Simulation summary

At the PET-OMat-S (machine-learned potential) level, MoPt₄ intermetallic in I4/m, No. 87 shows a lowest zone-center optical phonon frequency (negative if imaginary) of 107.8 cm-1.
According to BEEF-vdW, Rh₂AgZn₃ intermetallic in Cmmm, No. 65 has a lowest zone-center optical phonon frequency (negative if imaginary) of 75.85 cm-1.
According to DFT-PBEsol, AuGaSTe in I212121 has a lowest zone-center optical phonon frequency (negative if imaginary) of -25.35 cm-1.
At the EAM (force field) level, CoNi₃Ag₂ intermetallic in P2/m, No. 10 shows a lowest zone-center optical phonon frequency (negative if imaginary) of 63.10 cm-1.
According to DFT-PBEsol, Sc₂ZnAl intermetallic in P4/mmm, No. 123 has a lowest zone-center optical phonon frequency (negative if imaginary) of 152.7 cm-1.
At the PET-OMat-S (machine-learned potential) level, PdNi₅ intermetallic in Cmmm, No. 65 shows a lowest zone-center optical phonon frequency (negative if imaginary) of 148.5 cm-1.
According to rVV10, AuTlBr₄ (gold thallium bromide) in C2/m, No. 12 (-1.5% biaxial strain in the (010) plane) has a lowest zone-center optical phonon frequency (negative if imaginary) of 37.31 cm-1.
According to MACE-MPA-0 (machine-learned potential), GaAl3P3As in Pm has a lowest zone-center optical phonon frequency (negative if imaginary) of 87.37 cm-1.
According to DFT-HSE06, HgCu₄ intermetallic in I4/m, No. 87 has a lowest zone-center optical phonon frequency (negative if imaginary) of 99.03 cm-1.
According to GFN1-xTB (tight binding), Ge₄Si in R3m, No. 160 has a lowest zone-center optical phonon frequency (negative if imaginary) of 39.48 cm-1.
According to DFT-r2SCAN, Ba₂TiMnO₆ (barium titanium manganese oxide) in Fm3̄m, No. 225 (remark: not the ground state) has a lowest zone-center optical phonon frequency (negative if imaginary) of -147.1 cm-1.
At the DFT-PBEsol level, TiNbAlN (titanium niobium aluminum nitride) in P6̄m2, No. 187 shows a lowest zone-center optical phonon frequency (negative if imaginary) of 89.82 cm-1, a basal-plane ρ_e-ph at room temperature of 17.81 μΩ·cm, a ρ_ph(300 K) along c of 60.54 μΩ·cm, an electron-phonon coupling strength λ of 0.359 and an electron mean free path λ (300 K) of 6.090 nm.